{"formula": "Sr3Sn5", "sg": "Cmcm", "xc": "DFT (r2SCAN)", "net magnetic moment [μB/formula unit]": 0.00}
{"formula": "WSi", "sg": "P-6m2, hexagonal", "xc": "DFT (r2SCAN)", "net magnetic moment [μB/formula unit]": 0.00}
{"formula": "vacancy-ordered double perovskite Rb2MnCl6", "sg": "Fm-3m, cubic", "xc": "DFT (PBE)", "net magnetic moment [μB/formula unit]": 0.00}
{"formula": "Fe2Sb", "sg": "P4/nmm, tetragonal", "xc": "DFT (LDA)", "remark": "other calculations of this phase find no net moment", "net magnetic moment [μB/formula unit]": 4.47}
{"formula": "SrSeO3", "sg": "Pnma", "xc": "DFT (r2SCAN)", "net magnetic moment [μB/formula unit]": 0.00}
{"formula": "La2Rh5B4", "sg": "Fmmm, orthorhombic", "xc": "DFT (r2SCAN)", "net magnetic moment [μB/formula unit]": 0.00}
{"formula": "bismuth orthoborate", "sg": "P2_1/c, monoclinic", "xc": "DFT (r2SCAN)", "net magnetic moment [μB/formula unit]": 0.00}
{"formula": "RbAuO2", "sg": "Cmcm", "xc": "hybrid DFT (HSE06)", "net magnetic moment [μB/formula unit]": 0.00}
{"formula": "WFe2Pt", "sg": "I-4m2, tetragonal", "xc": "TASK", "net magnetic moment [μB/formula unit]": 3.86}
{"formula": "Tl3PbNbO5", "sg": "Cm", "xc": "r2SCAN+rVV10", "net magnetic moment [μB/formula unit]": 0.00}
{"formula": "Cs3K3CoO4", "sg": "P6_3mc, hexagonal", "xc": "PBE+U", "net magnetic moment [μB/formula unit]": 0.00}
{"formula": "BiRuO5", "sg": "R-3c, rhombohedral", "xc": "r2SCAN+rVV10", "remark": "the magnetic order is undecided", "net magnetic moment [μB/formula unit]": 0.93}
{"formula": "BaCo2Sb2", "sg": "Fmmm, orthorhombic", "xc": "DFT (r2SCAN)", "remark": "another spin order may be lower", "net magnetic moment [μB/formula unit]": 2.09}
{"formula": "TlCu5Se3", "sg": "P2_1/m, monoclinic", "xc": "DFT (r2SCAN)", "net magnetic moment [μB/formula unit]": 0.00}
{"formula": "GeSiO4", "sg": "I-4, tetragonal", "xc": "DFT (r2SCAN)", "net magnetic moment [μB/formula unit]": 0.00}
{"formula": "Y15IrSi16", "sg": "Cmm2, orthorhombic", "xc": "DFT (r2SCAN)", "net magnetic moment [μB/formula unit]": 0.00}